Calculated properties

Crystal, Symmetry, Theory, VB spin splitting [meV], Spin-splitting parameter α of the valence band [eV Å], Conduction band spin-splitting energy [meV], Spin-splitting parameter α of the conduction band [eV Å]
Sn2KCs2Cl7, I4/mmm, r2SCAN + spin-orbit coupling, 0.00, 0.00, 0.00, 0.00
alpha-pentalithium aluminate, -, r2SCAN + spin-orbit coupling, 0.00, 0.00, 0.00, 0.00
KLaC2O6, C2/c, r2SCAN + spin-orbit coupling, 0.00, 0.00, 0.00, 0.00
Sn2Nb2O7, Fd-3m, r2SCAN + spin-orbit coupling, 0.00, 0.00, 0.00, 0.00